Task: estimate the hybrid DFT (HSE06) result for Ti5CaSr2Ba2O15 (Pm, No. 6).
Answer: volume 12.2 Å³/atom

Task: estimate the hybrid DFT (HSE06) result for Ni4Ag3SrO12 (Im-3, No. 204).
Answer: theoretical gap of one spin 2.55 eV

Q: What does EAM (force field) give for Ti3Pt (Pm-3n)?
A: The lowest optical phonon at the zone centre (negative if imaginary) is 70.00 cm⁻¹.

Task: estimate the r2SCAN+rVV10 result for Li2Rb2P2S6 (C2/m, No. 12).
Answer: energy above hull 47 meV/atom, cohesive energy 3.57 eV/atom and density 2.42 g/cm³